Task: estimate the GGA-PBEsol result for a (010)-oriented surface of calcium iridium germanide Ca<sub>3</sub>Ir<sub>2</sub>Ge<sub>4</sub> (C2/m) (film thickness 6.4 Å).
Answer: surface energy 1.17 J/m²

Q: What does BEEF-vdW give for CaFeSi2O6 (C2/c)?
A: The formation energy is -2.54 eV per atom.
In the lab, CaFeSi2O6 (C2/c) shows a formation enthalpy of -2843.4 kJ/mol (hedenbergite, 298.15 K).

Task: estimate the BEEF-vdW result for a (110) slab of VFe<sub>2</sub>Pt<sub>3</sub> intermetallic (film thickness ca. 8 Å, Miller indices {110} referred to the underlying tetragonal lattice).
Answer: magnetic moment 1.11 μB per atom

Q: What does HSE give for the barium zirconium oxide Ba<sub>2</sub>ZrO<sub>4</sub> (I4/mmm) (at the lattice parameters of Ba<sub>2</sub>AlO<sub>4</sub>)?
A: The bulk modulus is 218 GPa.

Task: estimate the r²SCAN result for the magnesium iron arsenide Mg<sub>2</sub>Fe<sub>3</sub>As (R-3m).
Answer: magnetic moment 0.00 μB per atom

Task: estimate the HSE result for Sr(SeH)I (P6<sub>3</sub>mc).
Answer: calculated band gap 4.37 eV

Q: What does DFT-LDA give for Mg<sub>2</sub>NiCu<sub>3</sub> intermetallic (R-3m)?
A: The formation energy is -0.17 eV per atom.

Q: What does r²SCAN give for Ru<sub>2</sub>NiCuAl<sub>2</sub> intermetallic (P4mm) (pressurized to 5 GPa)?
A: The volume is 12.3 Å³ per atom.

Q: What does r2SCAN+rVV10 give for aluminum arsenide (110) on boron phosphide (110)?
A: The work of separation is 1.62 J/m², the shortest distance across is 2.07 Å and the interface dipole is -1.01 eV.

Q: What does r2SCAN+rVV10 give for 6H silicon carbide (10-10) on AlGaN<sub>2</sub>(010) [wurtzite (10-10)]?
A: The work of separation is 4.20 J/m², the shortest distance across is 1.75 Å and the interface dipole is 1.33 eV.

Q: What does r²SCAN give for TiNiCuGa (F-43m)?
A: The states at the Fermi level per eV per atom of its element (Ti 3d) is 0.81, the states at the Fermi level per eV per atom of its element (Ni 3d) is 0.37, the states at the Fermi level per eV per atom of its element (Cu 3d) is 0.14, the states at the Fermi level per eV per atom of its element (Ga 4s) is 0.010 and the states at the Fermi level per eV per atom of its element (Ga 4p) is 0.19.

Q: What does GGA-PBEsol give for Cd<sub>2</sub>AuZn<sub>3</sub> intermetallic (R-3m) (+1% (0001) biaxial strain) (remark: doubtful)?
A: The energy relative to the unstrained cell is 1.054 meV/atom.

Task: estimate the r2SCAN+rVV10 result for Rb2K2P3 (Cmcm).
Answer: electron effective mass 0.81 electron masses

Q: What does r²SCAN give for Ti<sub>4</sub>Ga<sub>3</sub>Hg intermetallic (I4/mmm)?
A: The density of states within about 0.2 eV of the Fermi level is 0.679 states/eV per atom.

Task: estimate the r2SCAN+rVV10 result for Ca4Sb2S (I4/mmm).
Answer: mean Bader charge (Ca) 1.43 e, mean Bader charge (Sb) -2.08 e and mean Bader charge (S) -1.57 e

Q: What does r2SCAN+rVV10 give for CuPd(110) deposited on corundum-type alumina(0001)?
A: The spacing is 1.97 Å.

Task: estimate the GAM result for Ba<sub>2</sub>V<sub>2</sub>Se<sub>2</sub>OF<sub>2</sub> (I4/mmm) (remark: not the ground state).
Answer: formation energy -2.01 eV per atom

Task: estimate the r²SCAN result for CaPd<sub>2</sub>Al intermetallic (P6<sub>3</sub>/mmc).
Answer: interband ε2 (3 eV) 6.1 and interband ε2 (5 eV) 3.3

Task: estimate the HSE result for Cs2SrPaSe4 (P2/m).
Answer: calculated least direct gap 2.19 eV

Q: What does HSE06+D3(BJ) give for C<sub>18</sub>H<sub>10</sub>Br<sub>2</sub>N<sub>2</sub>O<sub>4</sub> (P2<sub>1</sub>/c)?
A: The calculated smallest direct gap is 2.405 eV.

Q: What does r2SCAN+rVV10 give for the lithium copper plutonium chloride Li<sub>2</sub>CuPuCl<sub>8</sub> (P-1)?
A: The sizes of spin moments (with spin-orbit coupling, Cu) is 0.58 μB and the sizes of spin moments (with spin-orbit coupling, Pu) is 3.66 μB.

Q: What does r2SCAN+rVV10 give for Fe<sub>3</sub>GeTe<sub>2</sub> (P6<sub>3</sub>/mmc)?
A: The states at the Fermi level per eV per atom of its element (Fe 3d) is 0.36, the states at the Fermi level per eV per atom of its element (Ge 4s) is 0.054, the states at the Fermi level per eV per atom of its element (Ge 4p) is 0.14, the states at the Fermi level per eV per atom of its element (Te 5s) is 0.005 and the states at the Fermi level per eV per atom of its element (Te 5p) is 0.44.

Task: estimate the r2SCAN+rVV10 with HSE06 band edges result for mercury on the cesium site (HgCs) in cesium lithium mercury sulfide CsLiHgS<sub>2</sub> (Cmme) (under the most favorable growth conditions for the defect).
Answer: formation energy with Fermi level at valence band top (charge +1) 0.37 eV, formation energy with Fermi level at valence band top (charge 0) 1.72 eV and formation energy with Fermi level at valence band top (charge -1) 2.56 eV

Q: What does r2SCAN+rVV10 give for KTbS<sub>2</sub>(10-11) on copper gallium sulfide (110)?
A: The work of separation is 0.386 J/m², the shortest distance across is 2.28 Å and the interface dipole is -1.38 eV.

Task: estimate the r2SCAN+rVV10 result for C<sub>16</sub>H<sub>28</sub>N<sub>6</sub>O<sub>18</sub>P<sub>4</sub>Zn<sub>2</sub> (P-1).
Answer: elastic constant (C11) 37.2 GPa, elastic constant (C12) 26.5 GPa, elastic constant (C13) 14.6 GPa, elastic constant (C22) 60.0 GPa, elastic constant (C23) 30.0 GPa and elastic constant (C33) 70.9 GPa

Q: What does r2SCAN with HSE06 band edges give for N on C's site in Al2CS (I-42d) (in the growth that favours it most)?
A: The formation energy with Fermi level in mid gap is -0.17 eV.

Task: estimate the PBEsol+D3 result for C<sub>6</sub>H<sub>6</sub>AlIO<sub>2</sub> (P-1) (remark: doubtful).
Answer: hole mass (harmonic mean over directions) 2.776 m_e

Task: estimate the MACE-MPA-0 (machine-learned potential) result for C54 TiSi<sub>2</sub> (Fddd) (under uniaxial strain of +2.4% in the [100] direction, other dimensions fixed).
Answer: energy relative to the unstrained cell 6.288 meV/atom and uniaxial stress, positive in tension 5.952 GPa

Q: What does r2SCAN+rVV10 with HSE06 band edges give for manganese substituting for holmium (MnHo) in cesium holmium cadmium telluride CsHoCdTe<sub>3</sub> (Cmcm)?
A: The zero phonon line (electron capture at charge 0) is 1.61 eV, the relaxation energy (electron capture at charge 0) is 0.46 eV, the mean phonon energy (electron capture at charge 0) is 13 meV and the emission peak if radiative (electron capture at charge 0) is 1.16 eV.

Q: What does r2SCAN with HSE06 band edges give for sulfur on the mercury site (SHg) in AgHg<sub>2</sub>BS<sub>4</sub> (Pmn2<sub>1</sub>) (remark: further charges may be stable)?
A: The transition level above valence band (+2/+1) is 0.25 eV, the transition level below conduction band (+2/+1) is 1.40 eV, the transition level above valence band (+1/0) is 0.72 eV and the transition level below conduction band (+1/0) is 0.92 eV.

Task: estimate the r2SCAN+rVV10 result for a (11-20)-oriented surface of cinnabar-type HgSe (Se termination above 2 Hg, from the bulk band edges).
Answer: surface ionization energy 5.85 eV
In experiments on HgSe (F-43m), the surface ionisation energy is 5.8 eV (photoelectric threshold).

Q: What does r2SCAN+rVV10 give for gold(100) on palladium sulfide (001)?
A: The shortest distance across is 2.48 Å and the interface dipole is -0.142 eV.